First-principles data

r2SCAN predicts that the Si(2p) photoemission peak of BaCa<sub>2</sub>MgSi<sub>2</sub>O<sub>8</sub> in P-3 (reference: silicon, in space group 227) has a binding energy from the valence band top of 98.92 eV, a binding energy shift of 0.13 eV, an initial state part of the shift of -2.06 eV and a screening part of the shift of 2.19 eV.

PBEsol predicts that Mn6AlGe in P4/mmm has a resistivity at 300 K of 78 μΩ cm.

r²SCAN+rVV10 gives P<sub>2</sub>Se in P2<sub>1</sub>/m a highest phonon frequency of 461 cm-1, a mean phonon frequency of 236 cm-1, a Debye temperature of the mean phonon frequency of 453 K, a widest phonon gap of 13 cm-1, a zero point energy of 43.9 meV/atom and an isochoric specific heat at 298 K of 0.466 J/(g K).

r²SCAN+rVV10 gives the (100) surface of FeSi-type OsSi in P213 (remark: about 0.5 eV more on a face of like energy) a surface semilocal electron affinity of 4.36 eV and a surface semilocal ionisation energy of 4.97 eV.

r²SCAN + SOC gives ThGeTe in I4/mmm (remark: The undoped crystal's own electrons and holes change the coefficient by 10 μV/K or more up to 10²⁰ per cm³ at 300 K, up to 10²¹ at 600 K and up to 10²¹ at 900 K, and the second set's often at heavier doping and lower temperature too. Those values, of which some even have their sign reversed, hang on the overlap, and on giving electrons and holes the same relaxation time. r2SCAN can close a real gap. HSE06 gives these bands no gap) a undoped conductivity over relaxation time (600 K) of 180 ×10¹⁸ per Ω m s and a undoped conductivity over relaxation time (900 K) of 210 ×10¹⁸ per Ω m s.

r²SCAN with HSE06 band edges gives Li on the Zn site in MgZn<sub>4</sub>S<sub>5</sub> in P3m1 (Wyckoff site 1a, (x, y, z) = (0, 0, 0.8), atomic chemical potentials minimizing the defect formation energy) (remark: further charges may be stable) a formation energy with Fermi level at valence band top (charge +1) of 1.38 eV, a formation energy with Fermi level at valence band top (charge 0) of 1.14 eV and a formation energy with Fermi level at valence band top (charge -1) of 1.54 eV.

r²SCAN+rVV10 gives C<sub>5</sub>H<sub>16</sub>CrN<sub>2</sub>O<sub>4</sub> in P-1 a mean Bader charge (N) of -1.18 e, a mean Bader charge (H) of 0.22 e, a mean Bader charge (Cr) of 2.17 e, a mean Bader charge (C) of 0.11 e and a mean Bader charge (O) of -0.95 e.

r²SCAN + SOC gives n-type carriers in CaZnOSe in P6<sub>3</sub>mc a Seebeck coefficient at 900 K (doping 1e+18 per cm³) of -454 μV/K, a Seebeck coefficient at 900 K (doping 1e+19 per cm³) of -261 μV/K and a Seebeck coefficient at 900 K (doping 1e+20 per cm³) of -103 μV/K.

PBEsol predicts that Cu6SnSb in Fm-3m has a lowest optical phonon at the zone centre (negative if imaginary) of 77.27 cm⁻¹, an electron-phonon coupling constant λ of 0.319 and an electrons' mean free path at 300 K of 12.77 nm.

PBEsol gives CeRuBiO in P4/nmm a volume of 19 Å³/atom.

r²SCAN+rVV10 predicts that BaSrMgTe3 in No. 62 (at T = 300 K) has a lattice thermal conductivity of 1.0 W/(m K), an isotopically pure lattice thermal conductivity of 1.1 W/(m K), a lattice thermal conductivity in 100 nm grains of 0.85 W/(m K), a lattice thermal diffusivity of 0.89 mm²/s, an isochoric heat capacity of 1.14 MJ/(m³ K) and a heat capacity weighted anharmonic linewidth percent of frequency of 1.7.

r²SCAN with HSE06's shift predicts that amorphous Ge25As7Te68 (remark: a learned potential made the glass; this method failed a lab check: Tauc gap, between like materials) has a computed Tauc gap of 0.648 eV.

r²SCAN + SOC predicts that n-type carriers in hexaindium heptasulfide (In<sub>6</sub>S<sub>7</sub>) in P2<sub>1</sub>/m (remark: The undoped crystal's own electrons and holes change the coefficient by 10 μV/K or more up to 10¹⁸ per cm³ at 600 K and up to 10¹⁹ at 900 K, and the second set's often at heavier doping and lower temperature too. Those values hang on the gap, and on giving electrons and holes the same relaxation time. r2SCAN usually makes a gap too narrow. HSE06 gives these bands a gap of 0.81 eV) has a highest power factor over relaxation time (300 K) of 6.5 ×10¹⁰ W/(m K² s), a highest power factor over relaxation time (600 K) of 18 ×10¹⁰ W/(m K² s) and a highest power factor over relaxation time (900 K) of 29 ×10¹⁰ W/(m K² s).

HSE06+D3(BJ) gives TaWNb<sub>2</sub>S<sub>8</sub> in P3m1 a formation energy of -1.2 eV/atom.

r2SCAN predicts that Ca2Rh4GaSn3 in P-4m2 has a shear modulus of 24.4 GPa, a Young's modulus of 68.0 GPa, a Poisson ratio of 0.39, a density of 7.42 g/cm³, a hydrostatic bulk modulus of 106 GPa and a universal anisotropy index of 0.45.

N12-SX gives Mg2Cu3SbO6 in R-3c (-2.4% biaxial strain in the (10-10) plane) a computed band gap of 2.7 eV.